Calculated properties

formula; symmetry; case; functional; remark; result
ordered Hf0.5Zr0.5O2; Pc, no. 7; Ta-La pair (Ta_Hf–La_Hf), ordered mixed crystal; PBE0; the host may rearrange around La_Hf–Ta_Hf(+2); (2+/+) CTL above the VBM 0.80 eV
cubic ordered In0.875Ga0.125P; F-43m, no. 216; P on the In site, Wyckoff position 4a (0, 0, 0); HSE06; further charges may be stable; "(2+/+) CTL above the VBM 1.05 eV; (2+/+) CTL below the CBM 0.35 eV; (+/0) CTL above the VBM 1.25 eV; (+/0) CTL below the CBM 0.16 eV"
tetragonal potassium uranium oxide (K2UO4); I4/mmm, no. 139; Cl dopant on an O site, crystallographic site 4e, x/a = 0, y/b = 0, z/c = 0.15; HSE06; -; "(+/0) CTL above the VBM 2.32 eV; (+/0) CTL below the CBM 1.60 eV"
AgZn2AlSe4; I-42m; interstitial H; r2SCAN with HSE06 band edges; -; "(+/−) CTL above the VBM 1.52 eV; (+/−) CTL below the CBM 0.69 eV"
CsBa2Ta3O10; P4/mmm; interstitial H; r2SCAN with HSE06 band edges; -; "(+/0) CTL above the VBM 3.37 eV; (+/0) CTL below the CBM 0.01 eV"
monoclinic ZrO2; P21/c; Cl on O's site next to interstitial O; PBE0; -; "(+/−) CTL above the VBM 2.50 eV; (−/2−) CTL above the VBM 5.50 eV"
bixbyite Sc2O3; -; H-vacancy pair (H_i–V_O); r²SCAN; the atom fills the vacancy; "(3+/+) CTL above the VBM 1.38 eV; (+/0) CTL above the VBM 4.24 eV; (0/−) CTL above the VBM 4.43 eV"
rutile GeO2; -; vacancy-As pair (V_O–As_Ge); r²SCAN; -; "(3+/+) CTL above the VBM 0.55 eV; (+/−) CTL above the VBM 2.65 eV"
YAlO3; Pnma; O vacancy, site 4c at 0.48 0.25 0.58; r2SCAN with HSE06 band edges; further charges may be stable; "(2+/+) CTL above the VBM 3.48 eV; (2+/+) CTL below the CBM 3.88 eV; (+/0) CTL above the VBM 4.21 eV; (+/0) CTL below the CBM 3.15 eV; (0/−) CTL above the VBM 6.56 eV; (0/−) CTL below the CBM 0.80 eV"
ferroelectric orthorhombic HfO2; -; Zr-Ta pair (Zr_Hf–Ta_Hf); PBE0; some electrons of Ta_Hf–Zr_Hf(-4) may be the host's own; (3−/4−) CTL above the VBM 5.88 eV
Ag2TiF6; P42/mnm; interstitial F; r2SCAN with HSE06 band edges; "further charges may be stable; Its formation energy is below zero at every Fermi level, so either the crystal takes up this defect in bulk, or a competing phase that would limit it isn't listed"; "(0/−) CTL above the VBM 1.64 eV; (0/−) CTL below the CBM 2.58 eV"
gallium nitride (GaN); -; F-Mg pair (F_i–Mg_Ga); HSE06; Mg_Ga–F_i can rearrange into a lower defect; "(0/−) CTL above the VBM 1.27 eV; (0/−) CTL below the CBM 1.92 eV; (−/2−) CTL above the VBM 1.38 eV; (−/2−) CTL below the CBM 1.82 eV"